When MnSc2O4 [Fd-3m] is calculated with hybrid DFT (HSE06), the unit cell volume is 688.8 Å³, the number of atoms in the cell is 56 and the volume per atom is 12.30 Å³.